Computed values

MACE-MPA-0 (machine-learned potential) run on TiV5 in C2/m finished: cell volume (12 atoms) = 167.3 Å³, volume per atom = 13.94 Å³
PBEsol run on monoclinic NiPt2Ti3Si3 in Cm finished: cell volume = 567.4 Å³, number of atoms in the cell = 36
r2SCAN run on monoclinic GaCo3La6 in P21/m finished: cell volume = 551.6 Å³, number of atoms in the cell = 20
r2SCAN run on trigonal ordered In0.5Al0.5P0.25As0.75 in P3m1 finished: cell volume = 199.3 Å³, number of atoms in the cell = 8, volume per atom = 24.91 Å³
PET-OMat-S (machine-learned potential) run on tetragonal PbB2Se4 in I422 finished: cell volume = 320.1 Å³, number of formula units Z = 2
PBEsol run on tetragonal SrK2Sb2O7 in I4/mmm finished: cell volume = 342.8 Å³, number of formula units Z = 2
r2SCAN run on orthorhombic AlPt5Li2 in Pbam finished: cell volume = 223.5 Å³, number of atoms in the cell = 16
PET-MAD-S 1.6 (machine-learned potential) run on BaScZn in P4/mmm finished: cell volume (Z = 2) = 175.6 Å³